Formula; Space group; Theory; Cell volume (hexagonal axes) [Å³]; Number of formula units Z
FrRb2Ag3P2; #166; MS2; 704.2; 3